Simulation summary

- infinite-layer SrCuO$_{2}$, (101) surface, outermost layer a half-occupied layer of O, subsurface SrCuO: r2SCAN outer atoms move out from slab middle (O) -0.34 Å
- rhombohedral cesium hexafluoroaurate in No. 148, (10$\bar{1}$0) surface, outermost layer F, subsurface a half-occupied layer of F and F: r2SCAN outer atoms move out from slab middle (F) -0.08 Å
- La3CS2 in Fddd, (010) surface, ending in La over LaCS2: r2SCAN outer atoms move out from slab middle (La) -0.16 Å
- tetragonal ordered Cd$_{0.5}$Zn$_{0.5}$Se in No. 122, (102) surface, outermost layer Se, subsurface Cd$_{2}$Zn$_{2}$Se$_{2}$: r2SCAN+rVV10 outer atoms move out from slab middle (Se) 0.18 Å
- orthorhombic barium nitridoborate in No. 19, (102) surface, outermost layer a half-occupied layer of N, subsurface a half-occupied layer of Ba, a half-occupied layer of N and N: r2SCAN outer atoms move out from slab middle (N) -0.34 Å
- cubic ZrCu$_{4}$Ag in No. 216, (110) surface, outermost layer a half-occupied layer of Cu, subsurface ZrCu$_{2}$Ag: r2SCAN outer atoms move out from slab middle (Cu) -0.11 Å
- cubic MnSc$_{2}$O$_{4}$ in No. 227, (111) surface, outermost layer a half-occupied layer of Sc, subsurface Mn: r2SCAN+U outer atoms move out from slab middle (Sc) -0.14 Å
- YSi in P21/m, (0110) surface, ending in Si over Y: r2SCAN outer atoms move out from slab middle (Si) 0.00 Å
- TlPbI3 in Cmcm, (010) surface, ending in half a plane of Tl over 2 I: r2SCAN+rVV10 outer atoms move out from slab middle (Tl) -0.59 Å
- orthorhombic Ba$_{4}$InNbO$_{8}$ in No. 65, (111) surface, outermost layer O, subsurface 2 Ba: r2SCAN outer atoms move out from slab middle (O) -0.06 Å
- Cu3Zn in Pm-3m, (111) surface, ending in Cu3Zn over Cu3Zn: r2SCAN outer atoms move out from slab middle (Cu) -0.05 Å, outer atoms move out from slab middle (Zn) 0.12 Å